C8H8BrNO2 (space group #4)
functional: r2SCAN+rVV10
electron effective mass along a: 2.0 mₑ
me*[010]: 11 mₑ

Y4ScAl5 (space group #123)
functional: r²SCAN
worst-axis resistivity scaling figure of merit ρ0 × λ: 33.4 ×10⁻¹⁶ Ω m²

RbOsNbO6 (space group #8)
functional: r2SCAN shifted to the HSE06 gap
calculated absorption onset energy minus bandgap: 0.15 eV
energy at which direct absorption first reaches 10 per micrometre: 2.06 eV
limiting efficiency of a 0.5-micrometre-thick solar cell based on the direct absorption spectrum: 28.0 %

PdPt7Ge2Bi2 (space group I4/mmm)
functional: r²SCAN
mean imaginary part of the interband dielectric function from 800 to 2500 nm: 52

LiMn4O8 (space group #19), at a temperature of 600 K
functional: r2SCAN+U
phonon frequency at which cumulative κ_lat reaches 50% of the total: 72 cm⁻¹
phonon frequency at which cumulative κ_lat reaches 90% of the total: 130 cm⁻¹

Ba2TiAs2 (space group #72)
functional: HSE06
calculated Eg: 0.00 eV

perovskite PbRuO3 (space group Pnma)
functional: r²SCAN
magnetic moment per atom: 0.40 μ_B/atom

Li2SrPbI6 (space group #146)
functional: r2SCAN+rVV10
minimum lithium–iodine bond distance d_min: 2.94 Å
minimum lead–iodine bond distance d_min: 3.23 Å
minimum strontium–iodine bond distance d_min: 3.25 Å

ordered AlP0.6As0.4 (space group #44)
functional: optB88-vdW
remark: doubtful
conduction-band effective mass: 0.33 mₑ

KMnO2 (space group #11)
functional: r2SCAN+U
bulk elastic modulus: 66 GPa

Sc2TeSe2 (space group #71)
functional: r2SCAN+rVV10
G: 32 GPa
elastic modulus: 79 GPa

MgBeTe2 (space group #115)
functional: r2SCAN+rVV10 and r2SCAN
single-crystal elastic constant C11: 83.6 GPa
single-crystal elastic constant C12: 19.0 GPa
single-crystal elastic constant C13: 37.5 GPa
single-crystal elastic constant C33: 79.8 GPa
single-crystal elastic constant C44: 24.8 GPa
single-crystal elastic constant C66: 12.9 GPa

Li4RhSiO6 (space group #5)
functional: r²SCAN
Curie point Tc: 18 K
T_ord (mean field): 31 K
TCW: 31 K
width of the magnon spectrum: 30 meV
magnon stiffness constant D: 35 meV Å²
exchange stiffness A: 0.14 pJ/m

amorphous Si70Al30 oxynitride with 32% N
functional: r2SCAN+rVV10
remark: a learned potential made the glass
ρ: 2.78 g cm⁻³

Sr2Ga2O5 (space group Pbca), at 600 K
functional: r²SCAN
lattice contribution to the thermal conductivity: 1.5 W/(m·K)
kL (no isotope scattering): 1.5 W/(m·K)
κ_lat (grain size 100 nm): 1.3 W/(m·K)
phonon thermal diffusivity: 0.54 mm²/s
constant-volume volumetric heat capacity ρc_v: 2.71 MJ/(m³ K)
anharmonic phonon linewidth as a percentage of phonon frequency (weighted by heat capacity): 7.0

CsGd(SO4)2 (space group #147)
functional: r²SCAN
TCW: -0.33 K